Computed values

Calculations on MoGa4 (Im-3m, #229) with DFT (r2SCAN) yield a net magnetisation of 0.00 μB per formula unit.
With DFT (r2SCAN), we obtain for Th2S3-type titanium(III) oxide (Pnma, #62) a net magnetisation of 0.00 μB per formula unit.
With hybrid DFT (HSE06), we obtain for Ti2VCN2 (Cm) (remark: another spin order may be lower) a net magnetisation of 1.60 μB per formula unit.
Calculations on Co3Si (Pm-3m, #221) with HISS yield a net magnetisation of 4.92 μB per formula unit.
Calculations on PdHf8Ge4Te8 (R3m, #160) with DFT (r2SCAN) yield a net magnetisation of 0.00 μB per formula unit.
With DFT (r2SCAN), we obtain for BaCaPtAs2 (P2_1, #4) a net magnetisation of 0.00 μB per formula unit.
Calculations on Pt2OS (P-4m2, #115) with hybrid DFT (HSE06) yield a net magnetisation of 0.00 μB per formula unit.
Calculations on CsAgF2 (P4/nmm, #129) with r2SCAN+rVV10 yield a net magnetisation of 0.00 μB per formula unit.
Calculations on HoNiPb5 (Pm, #6) with DFT (r2SCAN) (remark: 4f moments left out; the magnetic order is undecided) yield a net magnetisation of 0.02 μB per formula unit.
With DFT (r2SCAN), we obtain for Fe5Pb (P-3m1, #164) (remark: another spin order may be lower) a net magnetisation of 13.37 μB per formula unit.
With DFT (r2SCAN), we obtain for zirconium nitride fluoride (Fdd2, #43) a net magnetisation of 0.00 μB per formula unit.
Calculations on Mn9FeCo8Al18 (C2/m) with DFT-PBEsol (remark: the magnetic order is undecided) yield a net magnetisation of 16.71 μB per formula unit.
Calculations on Hf2Os5B2 (P4/mmm) with DFT (r2SCAN) yield a net magnetisation of 0.11 μB per formula unit.
Calculations on Ta4V13Cr3B16 (Pmmm, #47) with DFT (r2SCAN) (remark: the magnetic order is undecided) yield a net magnetisation of 0.99 μB per formula unit.
With DFT-PBEsol, we obtain for titanite-type CaAlTaO5 a net magnetisation of 0.00 μB per formula unit.
Calculations on Ca6PtGa2 (P-62m, #189) with DFT (r2SCAN) (remark: the magnetic order is undecided) yield a net magnetisation of 0.66 μB per formula unit.